Simulation summary

Na5BiO5 in C2/m by DFT (r2SCAN) => volume of the unit cell (Z = 2) 302.1 Å³, volume per atom 13.73 Å³
B2 NiGa in Pm-3m by DFT (r2SCAN) => volume of the unit cell (Z = 1) 23.86 Å³
NaFeAs₂O₇ in C2 by r2SCAN+U => volume of the unit cell (Z = 2) 270.4 Å³
Mg₂Cd₂ZnHg₃Te₈ in Cm by DFT (PBEsol) => volume of the unit cell 1077 Å³, number of atoms in the cell 32
W₂Mo in C2/m by DFT (r2SCAN) => volume of the unit cell (12 atoms) 190.0 Å³
YMgHg₂ in Fm-3m by DFT (r2SCAN) => volume of the unit cell (Z = 4) 361.6 Å³
Ga₆P₅As in Cm by DFT (PBEsol) => volume of the unit cell 492.0 Å³, number of formula units Z 2, volume per atom 20.50 Å³
beta-SrGeP₂O₈ by DFT (PBEsol) => volume of the unit cell 293.3 Å³, number of atoms in the cell 24
MgZn₅S₃Se₃ in P3m1 by MACE-MPA-0 (machine-learned potential) => volume of the unit cell (12 atoms) 270.3 Å³, volume per atom 22.53 Å³
antifluorite Sr₂Si by r2SCAN+D3(BJ) => volume of the unit cell (Z = 4) 437.0 Å³
ordered Mg₀.₂Zn₀.₈Se in R3m by DFT (PBEsol) => volume of the unit cell (hexagonal axes, 30 atoms) 692.0 Å³, volume per atom 23.07 Å³
La₃YBi₄ in Cmmm by vdW-DF2 => volume of the unit cell (16 atoms) 618.2 Å³
NiCu2Al in R3m by EAM (force field) (remark: doubtful: it relaxed to a cell whose proportions differ from the given one's by over 8%) => volume of the unit cell (hexagonal axes, 12 atoms) 153.2 Å³
CsHI₂ in I4/mcm by sX-LDA => volume of the unit cell (16 atoms) 613.9 Å³, volume per atom 38.37 Å³
Sb3Al2N5 in I-4m2 by PET-OMat-S (machine-learned potential) => volume of the unit cell 300.0 Å³, number of formula units Z 2
Cs₂PbCl₆ in Fm-3m by r2SCAN+rVV10 => volume of the unit cell 1113 Å³, number of formula units Z 4
Fe₅Te₄ in I4/m by DFT (r2SCAN) => volume of the unit cell (18 atoms) 362.9 Å³
Y3LuSc4In2N10 in C2 by DFT (PBEsol) => volume of the unit cell 505.0 Å³, number of atoms in the cell 40
La₂CuFeO₆ in P2₁/c by hybrid DFT (HSE06) => volume of the unit cell 235.4 Å³, number of atoms in the cell 20
YBeAl in P6₃/mmc by DFT (r2SCAN) => volume of the unit cell (Z = 2) 114.7 Å³, volume per atom 19.11 Å³
ordered Zn₀.₅Mg₀.₅ in P4/mmm by PET-OMAD-S (machine-learned potential) (remark: doubtful) => volume of the unit cell 34.43 Å³, number of atoms in the cell 2
Zr₂I₅Br in Amm2 by rev-vdW-DF2 => volume of the unit cell 587.3 Å³, number of formula units Z 2, volume per atom 36.71 Å³
hexagonal Laves phase Mn2Co3Ge in P63/mmc by hybrid DFT (HSE06) => volume of the unit cell 161.3 Å³, number of formula units Z 2
LaLuO₃ in P2/c by DFT (PBEsol) => volume of the unit cell 283.6 Å³, number of formula units Z 4